DFT results

[DFT-r2SCAN] ScTiAg (Cmcm): interband ε2 (0.5 eV) = 62, interband ε2 (0.75 eV) = 43, interband ε2 (1 eV) = 41, interband ε2 (1.25 eV) = 33, interband ε2 (1.5 eV) = 24, interband ε2 (2 eV) = 18
[DFT-r2SCAN] ThZr2Sn (Cmcm): interband ε2 (0.5 eV) = 48, interband ε2 (0.75 eV) = 35, interband ε2 (1 eV) = 37, interband ε2 (1.25 eV) = 31, interband ε2 (1.5 eV) = 26, interband ε2 (2 eV) = 22